First-principles data

C10H6O2S2 [P21/c] was studied in r2SCAN+rVV10, where its cell volume V equals 442.0 Å³, its number of atoms in the cell equals 40 and its volume per atom equals 11.05 Å³.
Within PET-MAD-S 1.6 (machine-learned potential), Sc3KCs2Te6 [C2/m] is found to have a cell volume V (24 atoms) of 842.0 Å³ and a volume per atom of 35.08 Å³.
h-BN-type ZnO [P63/mmc] was studied in DFT (LDA), where its unit cell volume equals 43.85 Å³ and its number of formula units Z equals 2.
Within DFT-HSE06, Sr3GeO [Imma] is found to have a cell volume V (20 atoms) of 515.0 Å³ and a volume per atom of 25.75 Å³.
Within LAK, ScSbS [P4/nmm] is found to have a unit cell volume (Z = 2) of 135.1 Å³.
Within DFT-r2SCAN, PdMoTiHf [P4mm] is found to have a unit-cell volume of 67.43 Å³, a number of formula units Z of 1 and a volume per atom of 16.86 Å³.
AgS2 [P21/c] was studied in r2SCAN+rVV10, where its unit-cell volume (24 atoms) equals 530.6 Å³.
Cu2GeTe3 [Cm] was studied in BEEF-vdW, where its volume of the unit cell equals 341.6 Å³ and its number of atoms in the cell equals 12.
Within DFT-r2SCAN, Ca2EuP2 [P-3m1] is found to have a cell volume V of 138.2 Å³ and a number of formula units Z of 1.
Within SevenNet-l3i5 (machine-learned potential), ZrBaO3 [P63/mmc] is found to have a unit-cell volume of 479.5 Å³, a number of formula units Z of 6 and a volume per atom of 15.98 Å³.
Within DFT-PBEsol, ZrSe [P4/nmm] is found to have a unit cell volume (4 atoms) of 78.49 Å³.
Cu2Hg [P-3m1] was studied in DFT-PBEsol, where its cell volume equals 43.64 Å³ and its number of atoms in the cell equals 3.
Within DFT-r2SCAN, ordered Mg0.5Cd0.25Zn0.25O [P-4m2] is found to have a cell volume (8 atoms) of 102.5 Å³.
RbGeB3O7 [Pna21] was studied in DFT-r2SCAN, where its unit cell volume (Z = 4) equals 621.6 Å³.
orthorhombic VCaO3 was studied in r2SCAN+U, where its unit cell volume (20 atoms) equals 215.6 Å³.
C15 Mo2Zr [Fd-3m] was studied in DFT-PBEsol, where its cell volume V (Z = 8) equals 427.7 Å³.